Calculated properties

Task: estimate the r²SCAN + spin-orbit coupling result for holes in weberite-type La3TaO7 (space group Cmcm).
Answer: highest power factor over relaxation time (300 K) 9.7 ×10¹⁰ W/(m K² s), highest power factor over relaxation time (600 K) 16 ×10¹⁰ W/(m K² s) and highest power factor over relaxation time (900 K) 17 ×10¹⁰ W/(m K² s)

Task: estimate the r²SCAN+rVV10 result for triclinic C$_{24}$H$_{16}$Cl$_{4}$I$_{2}$N$_{4}$O$_{4}$Ru$_{2}$ (space group P$\bar{1}$).
Answer: mean Bader basin volume (N) 11.7 Å³, mean Bader basin volume (H) 6.3 Å³, mean Bader basin volume (Ru) 12.9 Å³, mean Bader basin volume (C) 10.3 Å³, mean Bader basin volume (O) 20.9 Å³ and mean Bader basin volume (I) 46.5 Å³

Q: What does r²SCAN+rVV10 give for I-42m V3S(110) on Fm-3m PbS(100) (remark: this method failed a lab check: work of separation)?
A: The work of separation is 1.73 J/m².

Task: estimate the HSE result for Rh replacing Cu ($\mathrm{Rh_{Cu}}$) in 2H delafossite CuAlO$_{2}$ (with 25% rhodium) (remark: doubtful).
Answer: net spin moment of the cell 0.115 μB and largest spin moment on one atom 0.126 μB

Q: What does HSE06 + spin-orbit coupling give for the AlAs$_{0.4375}$P$_{0.5625}$–Ge heterointerface on Ge(110) (remark: this method failed a lab check: barrier for electrons)?
A: The electron barrier from the first layer into the second is 0.159 eV.

Task: estimate the HSE result for the (100) face of monoclinic IrSi (space group P2$_{1}$/c) (8.4 Å thick film) (remark: doubtful: it includes the strain energy of another functional's geometry).
Answer: surface energy 1.91 J/m²

Task: estimate the r²SCAN+rVV10, against HSE06's band edges result for Ta replacing Cu ($\mathrm{Ta_{Cu}}$) in monoclinic Cu$_{3}$Ga$_{3}$Te$_{4}$Se$_{2}$ (space group C2).
Answer: defect's donor level, below the conduction-band bottom 0.49 eV, defect's acceptor level, above the valence-band top 1.17 eV, defect's deepest level, from the nearer band edge 0.62 eV, peak of the defect's emission 0.53 eV and defect's classical barrier to capture 0.45 eV

Q: What does r²SCAN give for Cr5SnS8 (space group Cm)?
A: The largest spin moment within a sphere is 2.83 μB.

Task: estimate the optB88-vdW result for tetragonal YZrSn (space group P4/nmm).
Answer: lowest optical phonon at the zone centre (negative if imaginary) 72.79 cm⁻¹

Task: estimate the HSE result for γ-LiAlSiO$_{4}$.
Answer: calculated band gap 7.04 eV

Q: What does TM give for AuPbBi (space group P3m1) (remark: doubtful: it includes the strain energy of another functional's geometry)?
A: The energy of formation is 0.06 eV per atom.

Q: What does GGA-PBEsol give for rhombohedral Ba$_{2}$MnB$_{2}$O$_{6}$ (space group R$\bar{3}$m) (remark: not the ground state)?
A: The net moment is 0.45 μB per atom.